formula	symmetry	theory	result
In$_3$Pd$_2$PtY$_3$	P$\bar{6}$2m	r2SCAN	intraband plasma frequency 3.67 eV; rms Fermi velocity ⟨v_F²⟩^(1/2) 3.42 ×10⁵ m/s; interconnect figure of merit ρλ 15.3 ×10⁻¹⁶ Ω m²; smallest principal plasma frequency 2.96 eV; maximum plasma energy ħω_p 4.80 eV; ρλ product along the best axis 9.32 ×10⁻¹⁶ Ω m²
AgMg$_2$Sc	F$\bar{4}$3m	r2SCAN	intraband plasma frequency 3.93 eV; rms Fermi velocity ⟨v_F²⟩^(1/2) 4.78 ×10⁵ m/s; interconnect figure of merit ρλ 16.5 ×10⁻¹⁶ Ω m²
GeIn$_2$La	P4mm	r2SCAN	intraband plasma frequency 3.69 eV; rms Fermi velocity ⟨v_F²⟩^(1/2) 6.72 ×10⁵ m/s; interconnect figure of merit ρλ 25.0 ×10⁻¹⁶ Ω m²; smallest principal plasma frequency 2.37 eV; maximum plasma energy ħω_p 4.20 eV; ρλ product along the best axis 19.9 ×10⁻¹⁶ Ω m²
Sc4Mo2Al3C3	C2/c	r2SCAN	intraband plasma frequency 2.87 eV; rms Fermi velocity ⟨v_F²⟩^(1/2) 3.43 ×10⁵ m/s; interconnect figure of merit ρλ 22.3 ×10⁻¹⁶ Ω m²; smallest principal plasma frequency 1.44 eV; maximum plasma energy ħω_p 3.41 eV; ρλ product along the best axis 15.9 ×10⁻¹⁶ Ω m²
CaLa$_5$Sb$_6$	C2/m	r2SCAN+rVV10	intraband plasma frequency 2.33 eV; rms Fermi velocity ⟨v_F²⟩^(1/2) 4.21 ×10⁵ m/s; interconnect figure of merit ρλ 42.1 ×10⁻¹⁶ Ω m²; smallest principal plasma frequency 2.31 eV; maximum plasma energy ħω_p 2.35 eV; ρλ product along the best axis 41.2 ×10⁻¹⁶ Ω m²
EuSnYb	P6$_3$/mmc	r2SCAN	intraband plasma frequency 1.36 eV; rms Fermi velocity ⟨v_F²⟩^(1/2) 1.58 ×10⁵ m/s; interconnect figure of merit ρλ 57.1 ×10⁻¹⁶ Ω m²; smallest principal plasma frequency 1.29 eV; maximum plasma energy ħω_p 1.48 eV; ρλ product along the best axis 48.5 ×10⁻¹⁶ Ω m²
AuCHf$_2$	Cmcm	r2SCAN	intraband plasma frequency 3.51 eV; rms Fermi velocity ⟨v_F²⟩^(1/2) 3.82 ×10⁵ m/s; interconnect figure of merit ρλ 17.2 ×10⁻¹⁶ Ω m²; smallest principal plasma frequency 2.85 eV; maximum plasma energy ħω_p 4.19 eV; ρλ product along the best axis 13.3 ×10⁻¹⁶ Ω m²
Ga$_2$Ni$_6$Zr$_3$	Im$\bar{3}$m	r2SCAN	intraband plasma frequency 2.48 eV; rms Fermi velocity ⟨v_F²⟩^(1/2) 1.93 ×10⁵ m/s; interconnect figure of merit ρλ 17.1 ×10⁻¹⁶ Ω m²
Y3Pd2Al7	R-3m	r2SCAN	intraband plasma frequency 4.23 eV; rms Fermi velocity ⟨v_F²⟩^(1/2) 5.50 ×10⁵ m/s; interconnect figure of merit ρλ 15.9 ×10⁻¹⁶ Ω m²; smallest principal plasma frequency 3.28 eV; maximum plasma energy ħω_p 4.63 eV; ρλ product along the best axis 13.1 ×10⁻¹⁶ Ω m²
La3Zn2In	Cmmm	r2SCAN	intraband plasma frequency 3.32 eV; rms Fermi velocity ⟨v_F²⟩^(1/2) 3.20 ×10⁵ m/s; interconnect figure of merit ρλ 17.9 ×10⁻¹⁶ Ω m²; smallest principal plasma frequency 3.01 eV; maximum plasma energy ħω_p 3.69 eV; ρλ product along the best axis 13.8 ×10⁻¹⁶ Ω m²
In$_5$Ti$_4$V$_2$	P2/m	r2SCAN	intraband plasma frequency 1.42 eV; rms Fermi velocity ⟨v_F²⟩^(1/2) 2.17 ×10⁵ m/s; interconnect figure of merit ρλ 57.5 ×10⁻¹⁶ Ω m²; smallest principal plasma frequency 1.13 eV; maximum plasma energy ħω_p 1.61 eV; ρλ product along the best axis 48.0 ×10⁻¹⁶ Ω m²
Hf3RhO	Cmcm	r2SCAN	intraband plasma frequency 3.57 eV; rms Fermi velocity ⟨v_F²⟩^(1/2) 4.42 ×10⁵ m/s; interconnect figure of merit ρλ 17.7 ×10⁻¹⁶ Ω m²; smallest principal plasma frequency 2.71 eV; maximum plasma energy ħω_p 4.22 eV; ρλ product along the best axis 13.3 ×10⁻¹⁶ Ω m²